First-principles data

formula; symmetry; method; remark; result
MgAlGaO4; Cmc21; MACE-MPA-0+D3(BJ) (machine-learned potential); -; "unit-cell volume 253.3 Å³; number of atoms in the cell 28"
orthorhombic ZrTa3Al2; Fmm2, #42; r²SCAN; -; "cell volume 429.5 Å³; number of atoms in the cell 24; volume per atom 17.89 Å³"
cubic CaB6; Pm-3m, #221; r²SCAN; -; conventional cell volume (7 atoms) 70.91 Å³
rhombohedral Ti3Mn4FeCo4Ge4; R3m, #160; r²SCAN; -; cell volume V (hexagonal axes, Z = 3) 579.4 Å³
C10H12BrNO3S; P21; r2SCAN+rVV10; -; "unit cell volume 563.9 Å³; number of atoms in the cell 56"
Bi6Te2S; P-3m1; r2SCAN+rVV10; -; unit cell volume (Z = 1) 300.2 Å³
cubic Ni16USi7O32; P-43m, #215; r2SCAN+U; -; "unit cell volume 543.8 Å³; number of atoms in the cell 56"
orthorhombic MnRhBi3; Cmmm, #65; r²SCAN; -; unit cell volume (Z = 4) 516.9 Å³
cubic AgNiCo4S8; F-43m, #216; r²SCAN; -; "unit cell volume 871.9 Å³; number of formula units Z 4"
tetragonal KBiZr2O6; P4/mmm, #123; SevenNet-l3i5 (machine-learned potential); -; unit cell volume (10 atoms) 145.5 Å³
monoclinic Zn2Hf2GeO8; C2/m, #12; MACE-MPA-0+D3(BJ) (machine-learned potential); -; "cell volume 318.8 Å³; number of formula units Z 2; volume per atom 12.26 Å³"
AlIn2GaAsP3; Cm; PBEsol+D3(BJ); -; "unit cell volume 364.7 Å³; number of atoms in the cell 16"
hexagonal VAs; P6_3/mmc, #194; optB88-vdW; -; unit cell volume (4 atoms) 62.58 Å³
BaSrCa2Sn2; Pmn21; PET-OMAD-S (machine-learned potential); -; cell volume V (12 atoms) 421.2 Å³
orthorhombic GdO(OH); Pca2_1, #29; r2SCAN+rVV10; -; "volume of the unit cell 177.8 Å³; number of formula units Z 4; volume per atom 11.11 Å³"
cubic PdIn; Pm-3m, #221; DFT-LDA; -; "unit cell volume 33.74 Å³; number of atoms in the cell 2"
trigonal ordered Na0.5Li0.5NbSe2; P-3m1, #164; mBEEF; -; "conventional cell volume 151.7 Å³; number of atoms in the cell 8"
tetragonal AgIr; P4/mmm, #123; LAK; doubtful; cell volume (2 atoms) 34.65 Å³
monoclinic Sr2SiS4; P2_1/m, #11; r²SCAN; -; "unit cell volume 344.8 Å³; number of atoms in the cell 14"
IrNi2Cu2Al5; Cm; r²SCAN; -; "volume of the conventional unit cell 274.1 Å³; number of atoms in the cell 20; volume per atom 13.70 Å³"
rhombohedral Cu3Co3Te2O12; R-3, #148; r2SCAN+U; -; volume of the conventional unit cell (hexagonal axes, 120 atoms) 1321 Å³
monoclinic LiGeSiAs3; Cc, #9; r2SCAN+rVV10; -; "volume of the unit cell 524.9 Å³; number of atoms in the cell 24"
orthorhombic InBr; Cmcm, #63; r2SCAN0; -; volume of the unit cell (8 atoms) 264.9 Å³
orthorhombic V2InSn3; Cmmm, #65; r²SCAN; -; "cell volume V 523.4 Å³; number of atoms in the cell 24"